Calculated properties

[r²SCAN with HSE06 band edges] orthorhombic MgSrGe (Pnma, No. 62), Li incorporated on the Sr sublattice (Li_{Sr}), growth conditions giving the lowest defect formation energy: defect formation energy with EF halfway between the VBM and CBM = 0.34 eV
[DFT-r2SCAN] calcite-type vanadium borate: formation energy from the elements = -2.65 eV/atom
[DFT-r2SCAN] hexagonal SnCa3 (P6_3/mmc, No. 194): atomic volume = 31.2 Å³/atom
[r²SCAN with HSE06 band edges] monoclinic Ho3PrS6 (P2_1/m, No. 11), F incorporated on the S sublattice (F_{S}), 2e site at (0.48, 0.25, 0.11), most favorable growth conditions for the defect (remark: further charges may be stable): defect formation energy with EF halfway between the VBM and CBM = -0.36 eV
[DFT-r2SCAN] Ga6Se (P-3m1): total magnetic moment per atom = 0.00 μB/atom
[DFT-r2SCAN] tetragonal Au2SrS4 (I4_1/a, No. 88), 300 K: percentage ratio of third-order to harmonic forces under classical thermal sampling = 17, percentage contribution of four-phonon processes to the scattering of heat-carrying phonons = 7, percent of lattice heat conduction due to interband phonon tunneling = 2
[DFT-r2SCAN] Mg2CrO4 (Fd-3m): modulus of rigidity = 93 GPa, tensile modulus = 236 GPa
[DFT-r2SCAN] Nb3W2Mo (Cmmm): average volume of niobium atoms by Bader partitioning = 14.6 Å³, average volume of tungsten atoms by Bader partitioning = 19.5 Å³, average volume of molybdenum atoms by Bader partitioning = 17.9 Å³